First-principles data

* ordered W<sub>0.875</sub>Mo<sub>0.125</sub>(01-15) surface in R-3m: DFT-PBEsol specific surface energy 3.9 J/m²
* 3R-MoSeS in R3m: r²SCAN+rVV10 and r²SCAN band center of the strongest IR absorption 353 cm-1, integrated IR intensity (strongest peak) 41.9 km/mol, sum of IR intensities 67.2 km/mol, maximum polar-mode LO frequency ω<sub>LO</sub> 443 cm-1
* Ag<sub>14</sub>In<sub>18</sub>Te<sub>68</sub> glass: r²SCAN with HSE06's shift (remark: a learned potential made the glass; this method failed a lab check: Tauc gap, between like materials) computed Tauc gap energy E<sub>T</sub> 0.568 eV
* AlBCu<sub>2</sub>Se<sub>4</sub> in I-4: derived from AMSET without the carriers' screening of phonons (r²SCAN's bands fitted to HSE06's, with spin-orbit coupling), and from the phonons' Boltzmann equation (r²SCAN+rVV10) figure of merit zT at 600 K and optimal hole doping, with κ<sub>l</sub> scaled from its 300 K value 0.338
* Rh<sub>2</sub>RuSc<sub>4</sub>Sn in R-3m: DFT-r2SCAN maximum ρλ over the transport axes 18.8 ×10⁻¹⁶ Ω m²
* NiV2Te2O10 in P-1: r²SCAN+U electron density-of-states effective mass 11 mₑ, effective density of states in the conduction band at 300 K 8.7e+20 per cm³, energy distance to the next-lowest conduction band with the same spin orientation 0.00 eV, valence-band hole effective mass 1.5 mₑ, m<sub>dh</sub>* 2.0 mₑ, effective density of states in the valence band at 300 K 7.3e+19 per cm³
* AlFNaO<sub>4</sub>P in C2/c: DFT-r2SCAN ⟨q<sub>Bader</sub>⟩(Na) 0.89 e, ⟨q<sub>Bader</sub>⟩(Al) 2.63 e, ⟨q<sub>Bader</sub>⟩(P) 3.90 e, ⟨q<sub>Bader</sub>⟩(O) -1.63 e, ⟨q<sub>Bader</sub>⟩(F) -0.91 e
* L21 AlCo<sub>2</sub>Nb, -0.8% isotropic strain within the (001) plane: DFT-r2SCAN softest optical mode frequency at q = 0 (negative if unstable) 224.4 cm-1
* CuO<sub>3</sub>Ta in C2/m: DFT-r2SCAN ⟨q<sub>Bader</sub>⟩(Cu) 0.68 e, ⟨q<sub>Bader</sub>⟩(Ta) 3.01 e, ⟨q<sub>Bader</sub>⟩(O) -1.23 e
* AgPt<sub>3</sub>Ti<sub>8</sub> in P4/mmm: DFT-r2SCAN average Bader volume per Ti atom 12.7 Å³, average Bader volume per Pt atom 23.0 Å³, average Bader volume per Ag atom 22.6 Å³
* LiSr2NSe in P4/mmm: r²SCAN-L hole effective mass (harmonic mean over directions) 0.839 mₑ
* B<sub>2</sub>Fe<sub>2</sub>Ni in P2/m: DFT-r2SCAN cell length a 2.922 angstrom, unit cell dimension b 2.927 angstrom, lattice parameter c 5.354 angstrom, density 7.236 g/cm³, avg. NN distance r<sub>NN</sub> 1.986 angstrom, mean bond length at the Ni site for 2-fold coordination 2.073 angstrom
* GeRu<sub>5</sub>Ta<sub>4</sub> in P4/mmm: DFT-r2SCAN ⟨q<sub>Bader</sub>⟩(Ta) 1.21 e, ⟨q<sub>Bader</sub>⟩(Ru) -1.02 e, ⟨q<sub>Bader</sub>⟩(Ge) 0.27 e
* yttrium carbonate in I2<sub>1</sub>3: DFT-r2SCAN ratio of bulk modulus to shear modulus 2.22, longitudinal sound velocity v<sub>L</sub> 5.93 km s⁻¹, v<sub>t</sub> 3.15 km s⁻¹, Debye-averaged speed of sound 3.52 km s⁻¹, θ<sub>Debye</sub> 439 K, amorphous limit of the lattice thermal conductivity 1.2 W m⁻¹ K⁻¹
* EuReH9 in Cmcm: DFT-r2SCAN computed minimum direct band gap 0.64 eV, computed band gap in the presence of spin-orbit coupling 0.43 eV
* Sr2Ir2O7 in Fd-3m: DFT-r2SCAN (remark: doubtful) mean density of states in a window of roughly ±0.4 eV centred on E<sub>F</sub> 0.662 states/eV per atom, spin polarisation near the Fermi level -18.10 %
* Hf2RuIr in P4/mmm, 99Ru Mössbauer spectrum: DFT-r2SCAN Ru isomer shift relative to Ru metal -0.15 mm/s, quadrupole coupling eQV_zz at the Ru site -0.02 mm/s, principal component of the electric field gradient at the ruthenium site -0.22 ×10²¹ V/m², electric field gradient asymmetry η at the ruthenium nucleus 0.00
* D019 Mn3Ga in P63/mmc: the RPA on the volume (on r²SCAN's orbitals) RPA atomic volume 14.44 A^3/atom
* AsPSnZn in I2<sub>1</sub>2<sub>1</sub>2<sub>1</sub>: the study of doping limits (r²SCAN, against HSE06's band edges) n-type doping limit below the conduction band minimum -0.061 eV, lowest Fermi level attainable by p-type doping, referenced to the VBM -0.10 eV
* Pr2Ni2Cd in P4/mbm: DFT-r2SCAN reflectance at 450 nm 59 %, reflectance at 550 nm 62 %, reflectance at 633 nm 60 %, reflectance at 650 nm 59 %
* K2PuCl4F2 in P-1: r²SCAN+U formation energy relative to the convex hull 30 meV atom⁻¹, density 3.60 g/cm³
* Mg<sub>4</sub>SSe<sub>4</sub>Sn<sub>4</sub>Te<sub>3</sub> in P1: DFT-PBEsol ΔH<sub>f</sub> -0.7 eV per atom
* MoO<sub>6</sub>Y<sub>2</sub> in Aea2, lattice parameters set to Bi<sub>2</sub>MoO<sub>6</sub> values: r²SCANh computed band gap E<sub>g</sub> 3.9 eV
* Sr<sub>3</sub>V<sub>0.25</sub>Ti<sub>1.75</sub>O<sub>7</sub> in I4/mmm, chemically disordered alloy: r²SCAN+U mean V–O NN distance 1.93 angstrom, mean Ti–O NN distance 1.96 angstrom